ZnMoN2 [P63mc], (10-10) surface, ending in ZnMoN2 over ZnMoN2 by r2SCAN -> directionally averaged tensile surface stress 2.8 N/m
SnBa2SbSe5 [Cmc21], (1 0 0) surface, top layer SnBa2SbSe5, then SnBa2SbSe5 by r²SCAN+rVV10 -> directionally averaged tensile surface stress 0.0 N/m
Pt5Mn [C2/m], (1 1 0) surface, top layer half a layer of Mn, then Pt by r2SCAN -> directionally averaged tensile surface stress 2.2 N/m
BeCd3Se4 [P-43m], (1 0 0) surface, top layer half a layer of Cd, then 2 Se by r²SCAN+rVV10 -> directionally averaged tensile surface stress 0.0 N/m
LaNi2Al5 [Immm], (103) surface, ending in Ni over LaAl5 by r2SCAN -> directionally averaged tensile surface stress 0.6 N/m
K2MoO4 [C2/m], (001) surface, ending in O over O and K by r2SCAN -> directionally averaged tensile surface stress 0.4 N/m
La2OC2N4 [C2/c], (2 0 -1) surface, top layer La, then N by r2SCAN -> directionally averaged tensile surface stress 0.5 N/m
Ir2DyB2 [Fddd], (1 1 1) surface, top layer Dy, then B by r2SCAN -> directionally averaged tensile surface stress 0.8 N/m